Within r²SCAN, Cs2Mo6O19 in Fm-3m is found to have a density of 4.12 g cm⁻³, a formation energy ΔEcp relative to the most competing phases of 30 meV/atom and a crystal binding energy relative to isolated atoms of 5.43 eV atom⁻¹.
MnCuP2O7 in C2 was studied in r²SCAN+U, where its density equals 3.95 g cm⁻³ and its formation energy ΔEcp relative to the most competing phases equals 29 meV/atom.
the lithium rhodium titanium oxide LiRhTiO4 in Pm was studied in r²SCAN, where its density equals 5.11 g cm⁻³, its formation energy ΔEcp relative to the most competing phases equals 34 meV/atom and its crystal binding energy relative to isolated atoms equals 5.51 eV atom⁻¹. Experimentally, LiRhTiO4 (spinel, Fd-3m) has a density of 4.94 g/cm³ (X-ray).
the barium cobalt oxide Ba2Co3O7 in P-42_1m was studied in r²SCAN+U, where its density equals 4.82 g cm⁻³.